| compound | space group | system | method | remark | result |
|---|---|---|---|---|---|
| InAl2N3 | Imm2, No. 44 | +3.6% (001) biaxial strain | HSE06+BSE | - | n(589 nm) with excitonic effects 2.423 |
| SrLa3NiCoO8 | Pm | - | r2SCAN+U | - | heat of formation -2.89 eV/atom |
| K2NaMnO4(101) | Fddd, No. 70 | K-terminated, with Na beneath | r2SCAN+U | - | shift of the outer K atoms toward the vacuum, relative to the slab midplane -0.51 angstrom |
| Cd(0001) on top of Al-terminated Nb2AlC(0001) | - | - | r2SCAN+rVV10 | - | work of separation 1.82 J m⁻²; contact angle 0 deg; equilibrium interface separation deq 2.47 angstrom |
| MnFe4B2P(101) | I4/mcm, No. 140 | terminated by a half-occupied layer of P, with Fe beneath | r²SCAN | - | work function 4.51 eV |
| AgInTeS | I212121 | - | r2SCAN+rVV10 shifted to the HSE06 gap | - | calculated optical absorption onset relative to Eg 0.04 eV; energy at which direct absorption first reaches 10 per micrometre 2.45 eV; direct-transition absorption coefficient α(589 nm) 6.4 per μm; theoretical maximum power conversion efficiency of a 0.5 μm thick solar cell from direct absorption 31.3 % |
| Ca2Pt7Ga12 | P-6, No. 174 | - | r²SCAN | - | second-order elastic constant C11 175 GPa; second-order elastic constant C12 88.9 GPa; second-order elastic constant C13 97.8 GPa; second-order elastic constant C33 187 GPa; second-order elastic constant C44 40.7 GPa |
| TiPtAl(0001) | P6_3/mmc, No. 194 | PtAl-terminated, with Ti beneath and, on the other side, Ti-terminated, with PtAl beneath | r²SCAN | - | mean specific surface energy 1.59 J m⁻²; mean tensile surface stress averaged over in-plane directions 2.1 N/m |
| C12H14CdCl4N2 | P21/c | - | r2SCAN with spin–orbit coupling | - | valence-band spin splitting 0.00 meV; valence-band spin-splitting coefficient α 0.00 eV Å; SOC-induced conduction-band spin splitting 0.00 meV; conduction-band spin-splitting constant α 0.00 eV Å |
| VNbO5 | P4/nmm, No. 129 | ε_[100] = +0.75%, uniaxial | MN12-SX | - | calculated Eg^dir 3.075 eV |
| ML SnSe2 supported on As(01-12) | - | - | r2SCAN+rVV10 | - | unrelaxed work of separation W_sep 0.349 J m⁻²; interfacial separation d_int 3.27 angstrom; WF of the contact 4.65 eV; sheet-induced vacuum level shift 0.546 eV |
| Sr2WN3 | P-1, No. 2 | - | HSE06 with spin–orbit coupling | - | intrinsic S(900 K) along the σ_max axis -980 μV/K; intrinsic S at T = 900 K along the principal axis with the second-largest σ -716 μV/K; Seebeck coefficient S of the undoped material at 900 K along the principal axis of lowest conductivity -875 μV/K |
| K6O2Se(11-20) | P-31m, No. 162 | 6.9 Å thick film | GGA-PBEsol | - | surface energy σ 0.23 J m⁻² |
| Bi2Sb4O8Se | P-1 | - | r2SCAN+D4 | - | direction-averaged hole mass mh (harmonic mean) 1.095 m0 |
| amorphous SiO2/largely crystalline HfO2 with a mixed oxide layer of 50% Tl and 50% Y | - | - | r2SCAN with HSE06's opening | a learned potential made the glass | calculated slab band-gap energy 4.160 eV |
| NaS2 | I-42d, No. 122 | nitrogen incorporated on the sulfur sublattice, 16e position (0.12, 0.65, 0.65), grown under conditions most conducive to this defect | r2SCAN with HSE06 band edges | - | defect formation energy at mid-gap 2.68 eV |
| Ca3YV4O12 | Pm | - | r²SCAN | - | total magnetic moment per atom 0.00 μ_B/atom |
| RhAs | P6_3/mmc, No. 194 | keeping the RhSb lattice | HSE | - | lowest optical phonon frequency at Γ (imaginary shown as negative) -69.02 cm^-1 |
| YPdPt4 | P-6m2, No. 187 | - | r²SCAN | - | free-carrier plasma frequency 4.95 eV; root-mean-square Fermi velocity 5.14 ×10⁵ m/s; resistivity–mean free path product (ρλ) 11.0 ×10⁻¹⁶ Ω m²; ωp,min 4.43 eV; maximum plasma frequency 5.85 eV; electrical resistivity times electron mean free path (ρ·λ) for transport along the best axis 7.43 ×10⁻¹⁶ Ω m² |
| GaUBr5 | C2/c, No. 15 | - | r2SCAN+U | - | hole effective mass at 19° from the normal to the bc plane 1.3 m0; hole eff. mass (b direction) 2.1 m0; effective hole mass along a direction tilted 19° from the c axis 5.0 m0 |
| Na3Ga(HPO4)(PO4)(OH) | C2/m | - | r²SCAN | without LO-TO splitting | highest phonon wavenumber at q = 0 (without LO–TO splitting) 3759 cm^-1 |
| Sc6Mg2ON | Fm-3m | - | r²SCAN | - | cell volume per atom 18.2 A^3/atom |
| Mn24BrF47 | P1 | - | r2SCAN+U | - | total magnetic moment per atom 0.00 μ_B/atom |
| Sr2Ca8Zn | C2/m | - | r²SCAN | - | E_coh 1.96 eV/atom; mass density 2.01 g cm⁻³ |
| LiInTe2 | P-4m2, No. 115 | - | a photovoltaic cell's simulation (drift-diffusion, with HSE06's gap and AMSET on r2SCAN's bands) | - | monochromatic cell efficiency η at 520 nm 36.2 %; fill factor under 520 nm laser illumination 84 %; zero-bias spectral responsivity (SR) at a laser wavelength of 520 nm 399 mA/W; PV cell open circuit voltage under laser light (λ = 520 nm) 1.08 V |
| NaCuHfSe3 | P21/m | - | r²SCAN | - | mass density 6.22 g cm⁻³; signed distance to the hull of all other phases (positive above) -19 meV per atom; E_coh 4.38 eV/atom |
| Ag3ZnGa2 | Pmmn, No. 59 | - | r²SCAN | - | real dielectric function ε1(633 nm) -27; imaginary part of the dielectric constant at a wavelength of 633 nm 24 |
| C19H14N4OS | P-1, No. 2 | - | HSE | - | calculated direct band gap 2.89 eV; calculated SOC-corrected band gap 2.89 eV |
| Ti5VIr2 | P-4m2, No. 115 | - | r²SCAN | - | modulus of the V atomic spin moment with SO coupling 0.71 Bohr magnetons |
| beta-Si3N4 | P63/m | B on Si's site next to C on Si's site | HSE | some electrons of B_Si–C_Si(-4) may be the host's own; B_Si–C_Si(-4) may not be converged | (4−/3−) charge transition level above the VBM 5.34 eV; (4−/3−) charge transition level below the CBM 0.44 eV |
| AgGaOS | P2_1/c, No. 14 | conduction-band electrons | r2SCAN with spin–orbit coupling | - | absolute Seebeck coefficient S(T = 900 K) at doping level N = 1e+18 cm⁻³ -491 μV/K; absolute Seebeck coefficient S(T = 900 K) at doping level N = 1e+19 cm⁻³ -297 μV/K; absolute Seebeck coefficient S(T = 900 K) at doping level N = 1e+20 cm⁻³ -125 μV/K |
| Sr3B2N4 | Pm-3m, No. 221 | - | r²SCAN | - | average phonon frequency of the Sr atoms 124 cm^-1; average phonon frequency of the B atoms 767 cm^-1; average phonon frequency of the N atoms 471 cm^-1 |